formula	symmetry	functional	result
In4HgSe3	Pmn2_1, orthorhombic	GGA-PBEsol	unit cell volume 516.9 Å³; number of formula units Z 2
ZrMo2Se8	C2/m	r2SCAN+D3(BJ)	unit cell volume (Z = 2) 559.6 Å³
Ne	Fm-3m, cubic	r2SCAN+D3(BJ)	unit cell volume (4 atoms) 69.14 Å³
Ni2O3(ClO4)	P-3, trigonal	r²SCAN	unit cell volume (20 atoms) 274.0 Å³; volume per atom 13.70 Å³